| crystal | space group | system | functional | remark | surface energy [J m-2] |
|---|---|---|---|---|---|
| Nb6VPt | I4/mmm | (100) surface, 11.4 Å film | PET-OMAD-S (machine-learned potential) | - | 2.18 |
| ZrTiO4 | P-421m | (100) surface, 7.1 Å film | LDA | doubtful: it includes the strain energy of another functional's geometry | 1.27 |
| BiCuOSe(100) surface | P4/nmm | - | r2SCAN+rVV10 | - | 0.70 |
| Y6GaSe5 | C2/m | (131) surface | r2SCAN+rVV10 | - | 0.82 |